| formula | symmetry | case | method | remark | magnetization M [μB/atom] |
|---|---|---|---|---|---|
| Pt4Ni5Co2 | C2/m, monoclinic | - | r2SCAN meta-GGA | - | 0.86 |
| CrSc2ZnO6 | P21/c, monoclinic | - | r2SCAN+U | the magnetic order is undecided | 0.20 |
| Gd2CI2 | P-3m1, trigonal | - | r2SCAN+rVV10 | - | 0.00 |
| Ni(VO)2(PO4)2 | P21/c | - | r2SCAN+U | - | 0.00 |
| Sr6NiIr | C2/m | - | r2SCAN+rVV10 | - | 0.01 |
| AuFeSb6 | C2/m, monoclinic | - | r2SCAN+rVV10 | - | 0.08 |
| Al3CuTi6 | P21/m, monoclinic | - | r2SCAN meta-GGA | - | 0.00 |
| CrCoIr2 | Pmm2 | - | r2SCAN meta-GGA | - | 0.08 |
| C4H14F6N2O6P2U2 | P21/c | - | r2SCAN+rVV10 | - | 0.06 |
| AlGe2P | Pmm2, orthorhombic | - | r2SCAN meta-GGA | - | 0.00 |
| Fe2RhCu | Cmmm | - | r2SCAN meta-GGA | - | 1.72 |
| Ni2BaF6 | P-31m, trigonal | - | r2SCAN+U | the magnetic order is undecided | 0.44 |
| HfLu2K2O6 | C2/m, monoclinic | - | r2SCAN meta-GGA | - | 0.00 |
| Ti4S | P2/c, monoclinic | - | r2SCAN meta-GGA | - | 0.00 |
| InNaO2 | R-3m, rhombohedral | - | r2SCAN meta-GGA | - | 0.00 |
| WNi2Rh6 | C2/m | - | r2SCAN meta-GGA | - | 0.15 |
| Cu2Tl3Cl4F2 | I4/mmm, tetragonal | - | r2SCAN meta-GGA | - | 0.00 |
| GaGeAsTe | R3m | - | r2SCAN+rVV10 | - | 0.00 |
| elpasolite Rb2KScF6 | Fm-3m | - | r2SCAN meta-GGA | - | 0.00 |
| Cd31MoTe24Se8 | Cmm2 | - | r2SCAN+rVV10 | the magnetic order is undecided | 0.06 |
| NiCoHoB2 | I-4m2, tetragonal | - | DFT (PBEsol) | 4f moments left out | 0.00 |
| Ga2Ag4Ba | Cmmm, orthorhombic | - | r2SCAN meta-GGA | - | 0.00 |
| MoVO5 | P4/n, tetragonal | - | r2SCANh | in its own antiferromagnetic order | 0.00 |
| Fe4NiAl2 | R-3m | at 2 GPa | DFT (PBEsol) | - | 1.13 |
| CrNiRbF6 | P312, trigonal | - | r2SCAN+U | - | 0.11 |
| GaLiRb2F6 | R-3m, rhombohedral | - | r2SCAN meta-GGA | - | 0.00 |
| WNb3Se8 | Cm, monoclinic | - | r2SCAN+D4 | the magnetic order is undecided | 0.08 |
| Ba5Au2 | C2/c | - | r2SCAN meta-GGA | - | 0.07 |
| LaB3O6 | Cc | - | HSE06 hybrid DFT | - | 0.00 |
| ThNI | Pmmn, orthorhombic | - | vdW-DF-cx | - | 0.00 |
| ZrYSiAsS2 | P4/nmm, tetragonal | - | r2SCAN meta-GGA | - | 0.00 |
| YCo3Ti2N4 | C2/m | - | r2SCAN meta-GGA | the magnetic order is undecided | 0.50 |